[r2SCAN] Pb2MgSbBi [Cmc21]: conventional cell volume (Z = 4) = 647.3 Å³
[PET-OMat-S (machine-learned potential)] IrPdGeSi [Pmn2₁, #31]: conventional cell volume (8 atoms) = 124.1 Å³
[PBEsol] Ti₆N₂O [P3̄1m, #162]: conventional cell volume = 108.1 Å³, number of atoms in the cell = 9
[optB88-vdW] Li₂ZrF₆ [P3̄1m, #162]: conventional cell volume (Z = 1) = 100.4 Å³
[r2SCAN+rVV10] RuN₃F₂ [C2/m, #12]: conventional cell volume = 344.6 Å³, number of formula units Z = 4
[r2SCAN] NiSiO₃ [C2/c, #15]: conventional cell volume = 426.8 Å³, number of formula units Z = 8
[PBEsol] Ga2Al3As3Sb2 [Imm2]: conventional cell volume = 503.0 Å³, number of formula units Z = 2
[PBE0] Ti₂GeC MAX phase [P6₃/mmc, #194]: conventional cell volume (Z = 2) = 104.5 Å³
[r2SCAN+rVV10] Rb₁₁Ag₃O₅ [R3̄m, #166]: conventional cell volume (hexagonal axes, 114 atoms) = 2867 Å³
[rigid-ion Morse (force field)] FeAlO3 [R32] (remark: not the ground state): conventional cell volume (hexagonal axes, 30 atoms) = 266.5 Å³
[r2SCAN+rVV10] TlSbO₃ [P6₃22, #182]: conventional cell volume = 344.2 Å³, number of atoms in the cell = 20
[r2SCAN+U] Na₆Cu₉(PO₄)₈ [P1̄, #2]: conventional cell volume (55 atoms) = 625.9 Å³, volume per atom = 11.38 Å³
[LDA] HfZr3Al2 [P-3m1]: conventional cell volume = 115.5 Å³, number of atoms in the cell = 6
[PET-OMAD-S (machine-learned potential)] Ge4SSe3 [P4/mmm]: conventional cell volume = 167.2 Å³, number of formula units Z = 1
[PBE] Pb2STe [R-3m]: conventional cell volume (hexagonal axes, 12 atoms) = 374.2 Å³
[r2SCAN] Os₅Cu₃ [P6̄m2, #187]: conventional cell volume (8 atoms) = 107.0 Å³, volume per atom = 13.38 Å³
[r2SCAN+rVV10] HgCd₂Te₃ [Cc, #9]: conventional cell volume = 831.4 Å³, number of atoms in the cell = 24, volume per atom = 34.64 Å³
[r2SCAN] NiAl [P2₁3, #198]: conventional cell volume = 95.95 Å³, number of atoms in the cell = 8
[SevenNet-l3i5 (machine-learned potential)] Co₂Au₂InSb [P6̄m2, #187]: conventional cell volume = 100.1 Å³, number of formula units Z = 1
[BEEF-vdW] A15 Mo₃Si [Pm3̄n, #223]: conventional cell volume (Z = 2) = 118.4 Å³
[r2SCAN] Ti7Ru6Os3Sb4 [R3m]: conventional cell volume (hexagonal axes) = 969.6 Å³, number of formula units Z = 3
[LDA] RbZnF3 [Pm-3m]: conventional cell volume = 65.69 Å³, number of atoms in the cell = 5, volume per atom = 13.14 Å³
[HSE06] Ca₂AuP [R3̄m, #166]: conventional cell volume (hexagonal axes) = 327.4 Å³, number of formula units Z = 3
[r2SCAN+rVV10] CsHgSbSe₃ [Cmc2₁, #36]: conventional cell volume = 760.3 Å³, number of formula units Z = 4
[PBEsol] YSc2AlN4 [I4/mmm]: conventional cell volume = 182.8 Å³, number of atoms in the cell = 16
[r2SCAN] ScIr₂O₆ [P3̄1m, #162]: conventional cell volume = 102.0 Å³, number of atoms in the cell = 9
[rVV10] HfSi₂O₆ [C222, #21]: conventional cell volume (18 atoms) = 312.0 Å³
[SevenNet-l3i5 (machine-learned potential)] Ba3ZnP2O [P4/mmm]: conventional cell volume (7 atoms) = 218.6 Å³
[PET-OMat-S (machine-learned potential)] Zn₂As₂O₇ [C2/m, #12]: conventional cell volume = 274.8 Å³, number of formula units Z = 2
[PBE] MnAl [Pm3̄m, #221] (remark: not the ground state): conventional cell volume (Z = 1) = 26.41 Å³, volume per atom = 13.20 Å³
[r2SCAN] Hf₂Ni₄Be₁₃ [C2/m, #12]: conventional cell volume (Z = 2) = 369.0 Å³
[PBEsol] AlB₃P₂As₂ [P3m1, #156]: conventional cell volume (8 atoms) = 114.9 Å³